r2SCAN+rVV10 predicts that NbPtTe5 (Cmcm) has an optical absorption per unit volume of a small spherical particle in water between 400 and 700 nm of 13 μm²/μm³ and an optical absorption per unit volume of a small spherical particle in water between 700 and 1350 nm of 5.7 μm²/μm³.
r2SCAN gives ordered TiTa1.5Nb0.5 (P21/m) a V/N of 17.8 Å³/atom.
r2SCAN predicts that FeCoNi2Rh3Zn3 (R3m) has a V/N of 12.6 Å³/atom.
r2SCAN gives SrAu10Al2 (Fmmm) a N(E_F) with SOC of 0.27 per eV per atom.
r2SCAN+rVV10 predicts that LaZn(110) on top of Si3Ge(112) [diamond structure (110)] (remark: this method failed a lab check: work of separation) has a work of separation of 2.70 J m-2.
r2SCAN predicts that ZnSiN2 (I-42d) (at 300 K) has a κ_ph ∥ a of 52 W/m·K, a κ_ph ∥ b of 52 W/m·K and a phonon thermal conductivity parallel to c of 58 W/m·K.
HSE06 gives the (100) Cs2MoOF5 surface (I4mm) (film thickness 12.9 Å) a net magnetic moment μ of 0.11 μ_B/atom.
PBEsol gives BeCdHgSe3 (P3m1) a calculated minimum direct band gap of 0.277 eV.
r2SCAN predicts that NaGd2CuS4 (Cmcm) has a centre of gravity of the occupied S 3p states with respect to the top of the valence band of -2.80 eV.
BEEF-vdW gives a neutral vacant Ba site in ordered BaCu2Sn0.5Ge1.5 (P-4m2) (30-atom simulation cell, with respect to the elemental phases) (remark: doubtful: it includes the strain energy of another functional's geometry) a formation enthalpy of 3.14 eV.
r2SCAN predicts that the 119Sn Mössbauer spectrum of Sc3CoSn (P63/mmc) has a Sn IS vs. CaSnO3 or SnO2 of 1.72 mm/s, a quadrupole splitting (QS) at the Sn site of 0.64 mm/s and an electric field gradient asymmetry η at the tin nucleus of 0.00.
r2SCAN gives fcc Pd (at T = 600 K) (remark: metallic, and in good metals electrons carry most of the heat; by r2SCAN, their part is 77 W/(m K) at 300 K; the lattice part leaves out scattering by electrons, so may be too high) a phonon thermal conductivity (κ_ph) of 6.0 W/m·K, an isotopically pure lattice thermal conductivity of 6.1 W/m·K, a lattice thermal conductivity at a crystallite size of 100 nm of 5.3 W/m·K, a phonon thermal diffusivity of 2.2 mm²/s, a volumetric heat capacity at constant volume of 2.74 MJ/(m³ K) and a heat-capacity-weighted anharmonic phonon linewidth as a percentage of frequency of 3.2.
HSE06 with spin–orbit coupling predicts that Cu3NbTe3S (R3m) has a σ/τ at zero doping and T = 900 K of 0.0015 ×10¹⁸ per Ω m s.
MACE-MPA-0 (machine-learned potential) gives In3BN3P (P3m1) ((11-20) plane strained biaxially by -1%) a lowest zone-centre optic mode frequency (negative when imaginary) of 45.48 cm^-1.
r2SCAN with HSE06 band edges predicts that N on O's site in Ca2Al2O5 (Fmmm) (site 16n at 0.22 0 0.11, in the growth that favours it most) has a defect formation energy at mid-gap of 1.65 eV.
r2SCAN+U predicts that MnSbO4 (Cmmm) (at 300 K) has a third-order force as a percentage of the second-order force for classical thermal displacements of 13, a Γ_4ph as a percentage of Γ_total for heat-carrying phonons of 6 and a Wigner coherence term as a percentage of total κ_L of 1.